When trigonal ordered InP0.75As0.25 in P3m1 is calculated with PBEsol+D3, the lowest zone-center optical phonon frequency (negative if imaginary) is 36.16 cm-1.
When orthorhombic barium chlorate (Ba(ClO3)2) in Fdd2 is calculated with r²SCAN, the energy above the convex hull is 131 meV atom⁻¹, the cohesive energy is 3.28 eV atom⁻¹ and the mass density is 3.31 g/cm3.
When wurtzite indium arsenide (biaxial ε_∥ = -3%, (0001) plane) is calculated with r²SCAN, the strain perpendicular to the (0001) plane is 1.641 %.
We ran r²SCAN on tetragonal Y2RuRh in P4/mmm and found that its elastic constant C11 is 198 GPa, its elastic constant C12 is 83.2 GPa, its elastic constant C13 is 74.4 GPa, its elastic constant C33 is 205 GPa, its elastic constant C44 is 39.7 GPa and its elastic constant C66 is 39.5 GPa.
We ran r²SCAN on tetragonal BeGaAlSe4 in I-4 (at T = 600 K) and found that its lattice contribution to the thermal conductivity is 6.1 W/(m·K), its k_L (no isotope scattering) is 6.2 W/(m·K), its lattice thermal conductivity at a grain size of 100 nm is 3.6 W/(m·K), its lattice component of thermal diffusivity is 3.4 mm²/s, its ρc_v is 1.78 MJ/(m³ K) and its anharmonic phonon linewidth as a percentage of phonon frequency (weighted by heat capacity) is 1.7.
We ran r²SCAN+U on Cu3Ir4O12 in Im-3 and found that its magnitude of e²qQ/h at the O site is 5.55 MHz and its highest zero-field quadrupole resonance frequency of the O nuclei is 1.55 MHz.
We ran r²SCAN with HSE06 band edges on aluminum on the magnesium site in cubic magnesium phosphide and found that its (+/0) donor level above the valence band is 2.20 eV and its (+/0) donor level below the conduction band is 0.04 eV.
We ran r²SCAN on orthorhombic Ca4ZnGa3 in Pmm2 and found that its incompressibility is 36 GPa.
When monoclinic PtIrNiSi3 in Pm is calculated with HSE06, the computed E_g is 0.0 eV.
We ran r²SCAN on tetragonal SrGaSn3 in I4mm and found that its lowest zone-center optical phonon frequency (negative if imaginary) is 45.36 cm-1.
When Te (10-10) [P3_121] on AlAs (100) [F-43m] is calculated with r²SCAN+rVV10, the work of separation is 1.34 J m-2, the minimum atom–atom distance between film and substrate is 2.56 Å and the interface dipole potential step ΔV is -1.09 eV.
We ran GW (G0W0 from r²SCAN) on wurtz-kesterite copper zinc silicon sulfide and found that its QP weight at the VBM is 0.72 and its CBM quasiparticle weight Z is 0.80.
We ran GGA-PBEsol on tetragonal TiPt2In in P4/mmm (using the ScPt2In cell parameters) and found that its lowest zone-center optical phonon frequency (negative if imaginary) is 72.66 cm-1.
We ran r²SCAN+rVV10 on triclinic MgGa2TeSe3 in P1 (at T = 300 K) and found that its frequency below which phonons contribute 50% of κ_L is 36 cm-1 and its frequency below which phonons contribute 90% of κ_L is 80 cm-1.
We ran r²SCAN+rVV10 on monoclinic PdGeS3 in C2/m and found that its ratio of bulk to shear moduli (K/G) is 2.00, its compressional wave velocity is 3.35 km/s, its transverse acoustic velocity is 1.84 km/s, its mean sound velocity v_m is 2.05 km/s, its Θ_D is 219 K and its theoretical minimum κ_L is 0.51 W/(m·K).
We ran r²SCAN with the coupling to phonons on ScPtSi in Pnma and found that its electronic specific heat coefficient γ calculated with r2SCAN is 3.45 mJ/(mol K²).
We ran r²SCAN on ScRh3 in Pm-3m and found that its λ is 0.44, its partial λ of the lowest three phonon branches relative to λ_tot is 29 %, its superconducting transition temperature is 0.64 K, its superconducting Tc from anisotropic theory is 0.90 K, its McMillan superconducting critical temperature is 0.72 K and its T_c^AD is 0.73 K.
When MnCoSn2 in P6/mmm (spins 120° order) is calculated with r²SCAN, the computed E_g is 0.0 eV.
When Sr2TiPbO6 in R-3 is calculated with r²SCAN, the computed minimum direct band gap is 2.431 eV.
We ran r²SCAN on orthorhombic Cu2SiSe3 in Cmc2_1 and found that its phonon frequency ω of the mode with the highest Raman intensity is 191 cm-1, its % of total integrated Raman intensity in the dominant peak is 22, its differential Raman cross section per unit volume of the strongest line is 6900 ×10⁻⁹ per cm per sr, its Raman efficiency summed over all modes is 32000 ×10⁻⁹ per cm per sr and its ⟨ε_∞⟩ is 9.65.
We ran r²SCAN on rhombohedral Na2PbUO6 in R3 and found that its U–O nearest-neighbor distance is 2.07 Å, its Pb–O nearest-neighbor distance is 2.16 Å and its Na–O nearest-neighbor distance is 2.35 Å.
When the (11-20) surface of HfZrAsP in R3m (7.3 Å film) is calculated with N12, the density of states N(E) averaged over approximately E_F ± 0.2 eV is 0.396 states/eV per atom.
When orthorhombic SrLaRu2O6 (011) in Pmn2_1 is calculated with r²SCAN, the surface energy γ is 1.4 J m-2.
When orthorhombic YCo5Ge3 in Cmcm is calculated with r²SCAN, the net magnetic moment μ is 0.7 μB/atom.
We ran r²SCAN on monoclinic InAl3Ga3P4Sb3 in Cm (biaxial ε_∥ = -3%, (001) plane) and found that its lowest zone-center optical phonon frequency (negative if imaginary) is 32.38 cm-1.
When hexagonal CsSmS2 in P6_3/mmc is calculated with r²SCAN+rVV10, the magnitude of e²qQ/h at the S site is 0.070 MHz and the highest zero-field quadrupole resonance frequency of the S nuclei is 0.035 MHz.
We ran r²SCAN on monoclinic La4Ge5Si2 in P2/m and found that its dip position in the reflection spectrum is 460 nm and its minimum reflectance of the dip is 47 %.
When tetragonal Ni5InTe in P4/mmm is calculated with r²SCAN, the mean atomic volume is 14 Å^3/atom.
When a random alloy of Ti0.476Zr1.524Cu in I4/mmm is calculated with r²SCAN, the ΔE_f is -0.1 eV atom⁻¹.
When trigonal ordered Mg0.5Zn0.5MoN2 in P-3m1 is calculated with HSE06, the computed minimum direct band gap is 2.604 eV.
We ran r²SCAN on tetragonal AcAg4Cd2 in I4/mmm and found that its real part of the dielectric function at 633 nm is -10 and its imaginary permittivity ε″ at 633 nm is 14.
We ran GGA-PBEsol on tetragonal cupric oxide (CuO) in P4_2/mmc (using the AgO cell parameters) and found that its lowest zone-center optical phonon frequency (negative if imaginary) is 121.5 cm-1.